Computed values

Nd2AuP2O [C2/m]
functional: r²SCAN
remark: 4f levels left out
calculated SOC-corrected band gap: 0.00 eV

WCrPt14 [No. 123]
functional: r²SCAN
calculated SOC-corrected band gap: 0.00 eV

Ca2RhIr3As4 [P-4m2]
functional: HSE
calculated SOC-corrected band gap: 0.00 eV

CeAg3I2Br6 [No. 12]
functional: r2SCAN+rVV10
calculated SOC-corrected band gap: 0.00 eV

La5Bi4As [No. 139]
functional: HSE
calculated SOC-corrected band gap: 0.00 eV

YIr2Si [No. 141]
functional: r²SCAN
calculated SOC-corrected band gap: 0.00 eV

YIr2Ge2 [No. 129]
functional: r²SCAN
calculated SOC-corrected band gap: 0.00 eV

ScHfRuRh [No. 216]
functional: r²SCAN
calculated SOC-corrected band gap: 0.00 eV

Zn0.511Mg0.489Se [No. 216], random mixed crystal
functional: HSE
calculated SOC-corrected band gap: 2.85 eV
calculated Eg bowing factor: 0.38 eV

ordered Hf0.5Zr4.5Zn [No. 123]
functional: r²SCAN
calculated SOC-corrected band gap: 0.00 eV

RbCmTe4 [No. 125]
functional: r2SCAN+rVV10
calculated SOC-corrected band gap: 0.46 eV

AsTeO5 [No. 15]
functional: HSE
calculated SOC-corrected band gap: 0.00 eV

MgAl6SiAs8 [P-421m]
functional: HSE
calculated SOC-corrected band gap: 1.95 eV

Ca2MgPd4Sb3 [No. 115]
functional: r²SCAN
calculated SOC-corrected band gap: 0.00 eV

HfTe7S8O32 [No. 1]
functional: HSE
calculated SOC-corrected band gap: 4.13 eV
density ρ: 4.09 g/cm^3
energy above the lowest-energy combination of other phases: 121 meV/atom

TaTe3 [No. 11]
functional: r2SCAN+rVV10
calculated SOC-corrected band gap: 0.00 eV

HfTi2Ni2Pd2As4 [No. 6]
functional: r²SCAN
calculated SOC-corrected band gap: 0.00 eV

Y3SnSe6 [Cmc21]
functional: r2SCAN+rVV10
calculated SOC-corrected band gap: 0.00 eV

TiTeS [No. 11]
functional: HSE
calculated SOC-corrected band gap: 0.00 eV

Hf4InSiC2 [No. 187]
functional: r²SCAN
calculated SOC-corrected band gap: 0.00 eV

Ca2PtAu3Ge4 [No. 115]
functional: r²SCAN
calculated SOC-corrected band gap: 0.00 eV

Ag5BiSe5 [No. 12]
functional: HSE
calculated SOC-corrected band gap: 0.00 eV

ZnGe0.125Si0.875N2 [No. 33], random mixed crystal
functional: HSE
calculated SOC-corrected band gap: 4.71 eV
calculated minimum direct band gap: 4.91 eV
calculated Eg bowing factor: 0.20 eV

Ca2ZnPb [No. 225]
functional: HSE
calculated SOC-corrected band gap: 0.00 eV